DFT results

DFT-r2SCAN gives Ru₃ZrSc₂ (P3̄m1, no. 164) a DOS(EF) of 0.52 per eV per atom. DFT-r2SCAN predicts that Co₂LaB₂N (I4/mmm, no. 139) has a DOS(EF) of 0.19 per eV per atom.